DFT results

When Sn2Hg3Ag4Se9 (space group P1, #1) is calculated with r2SCAN+rVV10, the E_hull is 28 meV/atom, the E_coh is 2.81 eV per atom, the density ρ is 6.79 g/cm^3 and the formation energy per atom including spin-orbit coupling is -0.248 eV per atom.
We ran r2SCAN+rVV10 on Tl5IBr4 (space group I4/mmm) and found that its E_hull is 39 meV/atom, its E_coh is 2.78 eV per atom, its density ρ is 6.55 g/cm^3 and its formation energy per atom including spin-orbit coupling is -0.785 eV per atom.
We ran r2SCAN+rVV10 on Sr5Sb3F (space group I4/mcm, #140) and found that its E_hull is 0.0 meV/atom, its E_coh is 3.90 eV per atom, its density ρ is 4.69 g/cm^3 and its formation energy per atom including spin-orbit coupling is -1.790 eV per atom.
When C15H15NO4 (space group P-1, #2) is calculated with r2SCAN+rVV10, the E_hull is 225 meV/atom, the E_coh is 4.99 eV per atom and the density ρ is 1.44 g/cm^3.
We ran r2SCAN+U+rVV10 on LaAg2MnCl8 (space group P-1) and found that its E_hull is 95 meV/atom and its density ρ is 3.90 g/cm^3.
We ran r2SCAN+rVV10 on CsRb2BiI6 (space group R3) and found that its E_hull is 65 meV/atom, its E_coh is 2.58 eV per atom, its density ρ is 4.06 g/cm^3 and its formation energy per atom including spin-orbit coupling is -1.171 eV per atom.
We ran r2SCAN on Sr2Al (space group I4/mmm) and found that its E_hull is 74 meV/atom, its E_coh is 2.49 eV per atom and its density ρ is 2.87 g/cm^3.
When In2ScF5 (space group C2/c, #15) is calculated with r2SCAN, the E_hull is 55 meV/atom, the E_coh is 4.66 eV per atom and the density ρ is 4.21 g/cm^3.
We ran r2SCAN on KRbH2 (space group R-3m, #166) and found that its E_hull is 4 meV/atom, its E_coh is 1.84 eV per atom and its density ρ is 2.12 g/cm^3.
When Cr3NaO8 (space group C2/m, #12) is calculated with r2SCAN+U, the E_hull is 0.0 meV/atom and the density ρ is 3.24 g/cm^3.
When IrCoLaO6 (space group P312, #149) is calculated with r2SCAN+U, the E_hull is 8 meV/atom, the density ρ is 7.01 g/cm^3 and the formation energy per atom including spin-orbit coupling is -1.812 eV per atom.
We ran r2SCAN+rVV10 on C12H16N4NiO4S (space group C2/c, #15) and found that its E_hull is 155 meV/atom, its E_coh is 4.76 eV per atom and its density ρ is 1.74 g/cm^3.
We ran r2SCAN+rVV10 on C11H11BrO2 (space group P-1, #2) and found that its E_hull is 194 meV/atom, its E_coh is 4.89 eV per atom and its density ρ is 1.72 g/cm^3.
We ran r2SCAN+rVV10 on MnSn2Se3 (space group Pnma) and found that its E_hull is 96 meV/atom, its E_coh is 3.62 eV per atom, its density ρ is 5.45 g/cm^3 and its formation energy per atom including spin-orbit coupling is -0.525 eV per atom.
When C17H17NO2S (space group P21, #4) is calculated with r2SCAN+rVV10, the E_hull is 163 meV/atom, the E_coh is 4.99 eV per atom and the density ρ is 1.48 g/cm^3.
When OsLa2KO6 (space group P21/c, #14) is calculated with r2SCAN, the E_hull is 39 meV/atom, the E_coh is 5.96 eV per atom, the density ρ is 6.68 g/cm^3 and the formation energy per atom including spin-orbit coupling is -2.570 eV per atom.
When BaGeP2 (space group C2/c, #15) is calculated with r2SCAN+rVV10, the E_hull is 25 meV/atom, the E_coh is 4.10 eV per atom and the density ρ is 4.39 g/cm^3.
We ran r2SCAN+rVV10 on C12H10CuN2O6 (space group Cc, #9) and found that its E_hull is 211 meV/atom, its E_coh is 5.14 eV per atom and its density ρ is 1.99 g/cm^3.
We ran r2SCAN+rVV10 on Rh2PtK2Se6 (space group C2/m, #12) and found that its E_hull is 9 meV/atom, its E_coh is 4.03 eV per atom, its density ρ is 5.88 g/cm^3 and its formation energy per atom including spin-orbit coupling is -0.765 eV per atom.
When TiCs2P4O13 (space group P-1, #2) is calculated with r2SCAN, the E_hull is 0.0 meV/atom, the E_coh is 5.40 eV per atom and the density ρ is 3.36 g/cm^3.
When PdAg2LiBr6 (space group P1, #1) is calculated with r2SCAN+rVV10, the E_hull is 52 meV/atom, the E_coh is 2.74 eV per atom and the density ρ is 5.20 g/cm^3.
When HgCuPO4 (space group C2/m, #12) is calculated with r2SCAN, the E_hull is 21 meV/atom, the E_coh is 4.24 eV per atom, the density ρ is 6.18 g/cm^3 and the formation energy per atom including spin-orbit coupling is -1.503 eV per atom.
We ran r2SCAN+rVV10 on InHgIBr4 (space group C2/m, #12) and found that its E_hull is 104 meV/atom, its E_coh is 2.20 eV per atom, its density ρ is 4.30 g/cm^3 and its formation energy per atom including spin-orbit coupling is -0.657 eV per atom.
We ran r2SCAN+rVV10 on Dy3Rb3TeS8 (space group R-3m, #166) (remark: 4f levels left out) and found that its E_hull is 14 meV/atom, its density ρ is 4.41 g/cm^3 and its formation energy per atom including spin-orbit coupling is -1.734 eV per atom.
When NaSrScCl6 (space group P-31c) is calculated with r2SCAN+rVV10, the E_hull is 32 meV/atom, the E_coh is 4.23 eV per atom and the density ρ is 2.53 g/cm^3.
We ran r2SCAN+rVV10 on Pb2AgBrCl4 (space group C2/m, #12) and found that its E_hull is 26 meV/atom, its E_coh is 3.19 eV per atom, its density ρ is 6.07 g/cm^3 and its formation energy per atom including spin-orbit coupling is -1.102 eV per atom.
We ran r2SCAN on MoPaCsO6 (space group Imma, #74) and found that its E_hull is 78 meV/atom, its E_coh is 6.10 eV per atom, its density ρ is 5.78 g/cm^3 and its formation energy per atom including spin-orbit coupling is -2.808 eV per atom.
When Sb2TeS2 (space group C2/m, #12) is calculated with r2SCAN+rVV10, the E_hull is 115 meV/atom, the E_coh is 2.99 eV per atom, the density ρ is 4.79 g/cm^3 and the formation energy per atom including spin-orbit coupling is -0.130 eV per atom.
We ran r2SCAN on Ga5P3Te2S (space group Pmm2, #25) and found that its E_hull is 46 meV/atom, its E_coh is 3.39 eV per atom, its density ρ is 4.66 g/cm^3 and its formation energy per atom including spin-orbit coupling is -0.488 eV per atom.
We ran r2SCAN+rVV10 on MgCa5Se6 (space group C2/m, #12) and found that its E_hull is 19 meV/atom, its E_coh is 4.60 eV per atom and its density ρ is 3.89 g/cm^3.
We ran r2SCAN on Sr3ZnSb2O9 (space group P-3m1) and found that its E_hull is 21 meV/atom, its E_coh is 4.82 eV per atom, its density ρ is 6.18 g/cm^3 and its formation energy per atom including spin-orbit coupling is -2.317 eV per atom.
We ran r2SCAN+U on WTiNiO6 (space group P-31c, #163) and found that its E_hull is 91 meV/atom and its density ρ is 6.63 g/cm^3.